## ZrMn6Si6 [P6/mmm]
DFT (r2SCAN) results
total spin moment per formula unit: 0.00 μB